## trigonal Ag1 S2 Y1 in #156
PET-OMAD-S (machine-learned potential) results
unit cell volume: 89.17 Å³
number of formula units Z: 1
volume per atom: 22.29 Å³

## hexagonal O2 Ti1 Zr1 in #174
DFT-PBE results
unit cell volume: 141.4 Å³
number of formula units Z: 3
volume per atom: 11.78 Å³

## orthorhombic Al6 Au3 Cu1 Ni2 Pd6 in #38
DFT (r2SCAN) results
unit cell volume (Z = 2): 509.8 Å³
volume per atom: 14.16 Å³

## Ag3SO4 in P-3m1
DFT (r2SCAN) results
unit cell volume (Z = 2): 241.8 Å³

## orthorhombic Ac2 O7 Ti2 in #36
DFT (r2SCAN) results
unit cell volume: 585.6 Å³
number of formula units Z: 4

## rhombohedral Br1 H1 S1 Ti1 in #160
rVV10 results
unit cell volume (hexagonal axes): 193.5 Å³
number of atoms in the cell: 12

## orthorhombic O5 Ta2 in #62
DFT (r2SCAN) results
unit cell volume: 391.6 Å³
number of formula units Z: 4

## cubic Cu1 Y1 in #221
DFT-PBE results
unit cell volume: 42.20 Å³
number of formula units Z: 1

## tetragonal Cs1 P2 Re2 in #139
DFT (r2SCAN) results
unit cell volume: 226.0 Å³
number of atoms in the cell: 10
volume per atom: 22.60 Å³

## rhombohedral Ca2 Ga1 Mg3 in #166
optB86b-vdW results
unit cell volume (hexagonal axes): 456.2 Å³
number of formula units Z: 3

## chalcopyrite TlCuSe2
PBE+D3 results
unit cell volume: 408.8 Å³
number of atoms in the cell: 16
volume per atom: 25.55 Å³

## tetragonal Ag1 In1 Sb4 Si2 in #121
r2SCAN+rVV10 results
unit cell volume: 474.7 Å³
number of atoms in the cell: 16

## Au4Al3 in I4/mmm
r2SCAN+SOC results
unit cell volume (Z = 2): 228.9 Å³

## hexagonal Cu1 Pt3 in #194
DFT (LDA) results
unit cell volume: 112.1 Å³
number of formula units Z: 2

## LuScGe2O7 in C2
MACE-MPA-0+D3(BJ) (machine-learned potential) results
unit cell volume: 285.9 Å³
number of atoms in the cell: 22

## MoOCl2 in C2/m
HSE06+D3 results
unit cell volume (16 atoms): 298.2 Å³

## triclinic As7 Cs2 Rb1 in #1
DFT (r2SCAN) results
unit cell volume: 392.4 Å³
number of formula units Z: 1

## orthorhombic Ag1 Sc1 Se2 in #19
hybrid DFT (HSE06) results
unit cell volume: 358.9 Å³
number of formula units Z: 4

## monoclinic Ir3 Zn7 in #12
DFT (r2SCAN) results
unit cell volume (Z = 2): 272.8 Å³

## hexagonal B4 Ca2 Co3 Ni3 in #191
DFT (r2SCAN) results
unit cell volume: 129.1 Å³
number of atoms in the cell: 12

## LaCoSi in P213
DFT (r2SCAN) results
unit cell volume: 237.1 Å³
number of atoms in the cell: 12

## Ru2BeO in P3m1
DFT (r2SCAN) results
unit cell volume (16 atoms): 166.1 Å³
volume per atom: 10.38 Å³

## trigonal Cd3 Mg1 S2 Se2 in #156
DFT-PBEsol results
unit cell volume (8 atoms): 207.5 Å³

## TiZr2SnS8 in C2/m
optB86b-vdW results
unit cell volume: 534.8 Å³
number of atoms in the cell: 24

## tetragonal Nb1 Pd2 Ti3 in #123
hybrid DFT (HSE06) results
unit cell volume (Z = 1): 96.65 Å³
volume per atom: 16.11 Å³

## orthorhombic Cd1 Cs4 Hg1 Te4 in #23
MACE-MPA-0+D3(BJ) (machine-learned potential) results
unit cell volume: 899.8 Å³
number of formula units Z: 2
volume per atom: 44.99 Å³

## trigonal Ga1 In1 O2 in #156
HSE06+D3(BJ) results
unit cell volume: 115.5 Å³
number of formula units Z: 2

## cubic F6 K1 Na2 Sc1 in #225
DFT-PBE results
unit cell volume: 724.0 Å³
number of formula units Z: 4

## Al3AsSb2 in I-4m2
DFT-PBE results
unit cell volume (Z = 2): 333.9 Å³

## MgGaAlSe2Te2 in C2
r2SCAN+rVV10 results
unit cell volume (Z = 2): 399.6 Å³
volume per atom: 28.54 Å³

## monoclinic Cu2 Fe1 Mn1 S4 in #6
DFT (r2SCAN) results
unit cell volume (8 atoms): 148.3 Å³

## rhombohedral Ag2 Nb1 O3 in #148
DFT (r2SCAN) results
unit cell volume (hexagonal axes): 1054 Å³
number of atoms in the cell: 72